First-principles data

* Si0.59B0.3Ca0.06Ba0.05O1.539N0.134 glass: r2SCAN with HSE06's shift (remark: a learned potential made the glass) calculated optical band gap E_g from the Tauc plot 5.718 eV, refractive index (633 nm) 1.558
* 54B2O3-46Al2O3 glass (mol%): r2SCAN with HSE06's shift (remark: a learned potential made the glass) calculated optical band gap E_g from the Tauc plot 6.60 eV, refractive index (633 nm) 1.569